the study of a defect in HSE06 (with r2SCAN's lattice and size correction) gives a Cl atom occupying a S lattice site in yttrium bismuth sulfide Y3BiS6 [No. 11] a defect acceptor charge transition level (CTL) relative to EV from the HSE06 hybrid functional of 2.15 eV, a min(ET − EV, EC − ET) for the deepest defect level in HSE06 of 0.47 eV and a dopant donor level below the CBM (HSE06) of 0.47 eV.